{"compound": "GaAl₂N₃", "space_group": "Cm, monoclinic", "method": "DFT (r2SCAN)", "switching barrier upper bound [meV/atom]": 422, "polar well depth upper bound [meV/atom]": 294, "ideal switching field upper bound [MV/cm]": 167, "non-polar reference's energy above the crystal [meV/atom]": 294}
{"compound": "GaAl₃N₄", "space_group": "Pm, monoclinic", "method": "DFT (r2SCAN)", "switching barrier upper bound [meV/atom]": 405, "polar well depth upper bound [meV/atom]": 264, "ideal switching field upper bound [MV/cm]": 163, "non-polar reference's energy above the crystal [meV/atom]": 264}
{"compound": "K₂Zn₄Mn₂Si₄O₁₅", "space_group": "Imm2, orthorhombic", "method": "r2SCAN+U", "switching barrier upper bound [meV/atom]": 272, "polar well depth upper bound [meV/atom]": 109, "non-polar reference's energy above the crystal [meV/atom]": 242}